Br as an interstitial at the interface of Si on Si0.75Ge0.25(001), 0.83×10¹⁴ per cm²; r2SCAN (remark: the alloy is an ordered stand-in); interfacial segregation energy relative to bulk Si0.75Ge0.25 -0.02 eV; interfacial segregation energy (Si bulk reference) -0.07 eV
substitutional S on the Ge site at the GaAs/Ge(001) interface, 1.55×10¹⁴ cm⁻²; r2SCAN; interfacial segregation energy (Ge bulk reference) -0.61 eV; band offset shift (GaAs − Ge) 0.43 eV
interfacial Se_Si in the C49-TiSi2(131)/Si(111) contact, 1.3×10¹⁴ cm⁻²; HSE06 (remark: a nearly equal site gives another shift; the reference site may not be converged; an idealized interface; the same calculation in r2SCAN failed its lab check); interfacial segregation energy (Si bulk reference) -2.14 eV; segregation energy referenced to the C49-TiSi2 interior (negative favours the interface) -1.78 eV; ΔE_part = E(in C49-TiSi2) − E(in Si) -0.37 eV